formula, space group, case, method, result
KLaHgSe3, "Cmcm, orthorhombic", -, r²SCAN+rVV10, mean Bader basin volume (K) 22.1 Å³; mean Bader basin volume (La) 21.7 Å³; mean Bader basin volume (Hg) 24.9 Å³; mean Bader basin volume (Se) 37.1 Å³
NbGaF6, "P312, trigonal", -, WC, calculated smallest direct gap 3.319 eV
CaPbCdO2Br2, Cm, -, r2SCAN, lowest optical phonon at the zone centre (negative if imaginary) 47.79 cm⁻¹
ScPdAu6, C2/m, -, r2SCAN, shear modulus 30.0 GPa; Young's modulus 84.3 GPa; Poisson ratio 0.40; density 15.9 g/cm³; hydrostatic bulk modulus 147 GPa; universal anisotropy index 1.6
Nd2SnI2, "R-3m, rhombohedral", -, r2SCAN, formation energy -1.4 eV/atom
suolunite (Ca2Si2O5(OH)2·H2O), -, -, r2SCAN, bulk over shear modulus 1.48; longitudinal sound speed 6.75 km/s; transverse sound speed 4.02 km/s; mean sound speed 4.45 km/s; Debye temperature 610 K; minimum lattice thermal conductivity 1.7 W/(m K)
rhodonite (CaMn4Si5O15), -, "(1-11) face, top layer O, then Mn (out of MnSiO2), O (out of MnO), Mn (out of MnO), SiO2 (out of MnSiO2), O and O", r²SCAN+U, outer atoms move out from slab middle (O) -0.12 Å
ordered AlP0.5Sb0.5, "R3m, rhombohedral", -, PET-OMAD-S (machine-learned potential), volume 24 Å³/atom
P21/c Ba2TiO4(001) on P42/mmc PtS(110), -, -, r²SCAN+rVV10, work of separation 0.959 J/m²; shortest distance across 2.12 Å; interface dipole -2.78 eV
Ba4Mg2Cd2SbAs3F4, "Cmm2, orthorhombic", -, r2SCAN, energy above competing phases 7 meV/atom
Hg3GaBr, C2, -, r²SCAN+rVV10, nearest neighbours (Ga–Br) 2.56 Å; nearest neighbours (Hg–Ga) 2.62 Å
Ac2NiRhO6, "P2_1/c, monoclinic", -, r²SCAN+U, largest spin moment within a sphere 1.65 μB; best other order less best altermagnet -15 meV per magnetic atom